{"compound": "MnPd6Au2", "space_group": "P-1", "method": "r2SCAN", "maximum sphere-projected spin moment [μ_B]": 4.26}
{"compound": "W5N6", "space_group": "P6_3/mcm, no. 193", "method": "r2SCAN", "G [GPa]": 242, "Young's modulus (Y) [GPa]": 591, "Poisson's ratio": 0.22, "D_calc [g/cm³]": 14.4, "hydrostatic bulk modulus [GPa]": 352, "elastic anisotropy (universal index)": 0.06}
{"compound": "O in place of As at the interface of ErAs(001) on GaAs(001), ending in As", "system": "1.56×10¹⁴ per cm²", "method": "r2SCAN", "remark": "the Fermi level reaches a band edge; a lone dopant may differ; an idealized interface; this method failed its lab check on Si and Ge", "ΔφBn, doped minus clean interface [eV]": -0.03}
{"compound": "C3H4AgN3", "space_group": "Pna2_1, no. 33", "system": "electron carriers", "method": "HSE06+SOC", "thermoelectric power (TEP) at 600 K with doping of 1e+18 per cubic centimetre [μV/K]": -720, "thermoelectric power (TEP) at 600 K with doping of 1e+19 per cubic centimetre [μV/K]": -522, "thermoelectric power (TEP) at 600 K with doping of 1e+20 per cubic centimetre [μV/K]": -326, "thermoelectric power (TEP) at 600 K with doping of 1e+21 per cubic centimetre [μV/K]": -140}